DFT results

TiIrBr6 in C2 was studied in DFT-LDA (remark: another spin order may be lower), where its total magnetic moment equals 1.00 μB/formula unit. MnMoO$_4$F$_2$ in P1, No. 1 was studied in r²SCAN+U, where its magnetic moment equals 0.00 μB/formula unit. Within DFT-LDA, NiAgCu$_2$ in R3m, No. 160 (remark: doubtful) is found to have a total spin moment of 0.00 μB/formula unit. K$_2$SiAs$_2$ in Ibam, No. 72 was studied in r²SCAN+rVV10, where its total magnetic moment equals 0.00 μB per formula unit. Zn3Sb2As4 in P21 was studied in r²SCAN+rVV10, where its net moment per formula unit equals 0.00 μB. RbScO$_2$ in R$\bar{3}$m, No. 166 was studied in r2SCAN meta-GGA, where its magnetic moment equals 0.00 μB per formula unit. Be$_{27}$PoS$_{26}$ in R3m, No. 160 was studied in r2SCAN meta-GGA, where its total spin moment per formula unit equals 0.00 μB. Li2Cr2(HPO4)3(PO4) in P1 was studied in r²SCAN+U, where its magnetic moment per formula unit equals 5.00 μB.